Q: What does SG4 give for tetragonal Ca-Au-Zn-Sn compound CaAuZn2Sn (space group I4mm)?
A: The unit cell volume is 209.6 Å³ and the number of formula units Z is 2.

Q: What does r2SCAN+SOC give for CsVCl6 (space group F-43m)?
A: The unit cell volume (32 atoms) is 1055 Å³.

Task: estimate the DFT-PBEsol result for tetragonal La-Co-Bi compound LaCoBi2 (space group P4/nmm).
Answer: unit cell volume 200.7 Å³ and number of atoms in the cell 8

Task: estimate the r2SCAN+rVV10 result for triclinic CaInAl3Si5O16 (space group P-1).
Answer: unit cell volume (Z = 2) 714.0 Å³

Q: What does DFT-r2SCAN give for monoclinic manganese platinum germanide MnPt11Ge24 (space group P2/m)?
A: The unit cell volume is 635.0 Å³ and the number of atoms in the cell is 36.

Task: estimate the OFR2 result for orthorhombic Mo-Pd compound MoPd (space group Pmma).
Answer: unit cell volume 59.06 Å³ and number of formula units Z 2

Q: What does DFT-PBEsol give for rhombohedral cobalt gallium germanide Co3Ga2Ge2 (space group R-3m)?
A: The unit cell volume (hexagonal axes) is 266.4 Å³ and the number of formula units Z is 3.

Q: What does DFT-r2SCAN give for trigonal potassium titanium sulfide KTiS2 (space group P-3m1)?
A: The unit cell volume is 82.83 Å³ and the number of atoms in the cell is 4.

Task: estimate the DFT-HSE06 result for trigonal Ca2Ni3CuSiGe (space group P3m1).
Answer: unit cell volume (8 atoms) 139.7 Å³

Task: estimate the MS-PBEl result for cubic sodium radium rhenium oxide NaRa2ReO6 (space group Fm-3m).
Answer: unit cell volume 614.8 Å³ and number of formula units Z 4

Q: What does HSE06+D3(BJ) give for monoclinic Nb2Pt2S6TeSe (space group Cm)?
A: The unit cell volume (24 atoms) is 452.5 Å³ and the volume per atom is 18.85 Å³.

Task: estimate the DFT-HSE06 result for wurtzite indium(III) nitride (space group P63mc).
Answer: unit cell volume 61.80 Å³ and number of atoms in the cell 4

Task: estimate the optB86b-vdW result for tetragonal W-Au-Zn compound W2Au3Zn (space group P4/mmm).
Answer: unit cell volume (Z = 1) 96.73 Å³ and volume per atom 16.12 Å³

Q: What does DFT-PBEsol give for pyrite-type OsS2 (space group Pa-3)?
A: The unit cell volume (12 atoms) is 176.4 Å³ and the volume per atom is 14.70 Å³.

Task: estimate the r2SCAN+rVV10 result for orthorhombic HfZr2O5Te (space group Pmmn).
Answer: unit cell volume 249.1 Å³, number of formula units Z 2 and volume per atom 13.84 Å³

Task: estimate the DFT (LDA) result for monoclinic InGaSSe2 (space group Cc).
Answer: unit cell volume 578.6 Å³ and number of formula units Z 4